DFT results

* ordered ScSBr0.5Cl0.5 (space group Pmm2): r2SCAN+rVV10 n(Sc 3d) per atom summed over filled states 1.6, n(S 3p) per atom summed over filled states 4.8, VBM-referenced center of mass of the occupied S 3p partial DOS -1.94 eV, n(Br 4p) per atom summed over filled states 5.4, VBM-referenced center of mass of the occupied Br 4p partial DOS -1.96 eV, n(Cl 3p) per atom summed over filled states 5.4
* Pu2RuOsB8 (space group Amm2): DFT-PBEsol (remark: not the ground state) calculated energy band gap 0.00 eV
* PbPuTiO6 (space group P-31c): DFT-r2SCAN magnitude of the Pu spin magnetic moment with spin-orbit coupling 1.87 μ_B, spin contribution to the total magnetic moment with SOC 1.82 μB per formula unit
* Rb2ZrIBr5 (space group I4mm): r2SCAN+rVV10 m_e* 1.70 m₀
* Sc2Ge2TeF13 (space group P-1): r2SCAN+rVV10 E_f -3.17 eV per atom
* K2Na4Be2O5 (space group P42/mnm), O monovacancy, Wyckoff site 2a, x = 0, y = 0, z = 0: DD-RSH-CAM (remark: further charges may be stable) (+/2+) defect level above the top of the valence band 3.80 eV, (+/2+) defect level below the bottom of the conduction band 2.83 eV, (0/+) defect level above the top of the valence band 4.83 eV, (0/+) defect level below the bottom of the conduction band 1.79 eV
* NaNbTe2 (space group P-6m2): WC+SOC (remark: doubtful: the gap is so narrow that the bands may be inverted) m_e* 0.50 m₀
* HoZrSb (space group I4/mmm): r2SCAN+rVV10 zz component of the Zr electric-field-gradient tensor in its principal axis system 1.26 ×10²¹ V/m², Zr-site field-gradient asymmetry parameter 0.09, modulus of the zirconium nuclear quadrupole coupling e²Qq/h 5.35 MHz, highest-frequency Zr NQR line 1.60 MHz, zz component of the Sb electric-field-gradient tensor in its principal axis system 2.05 ×10²¹ V/m², Sb-site field-gradient asymmetry parameter 0.00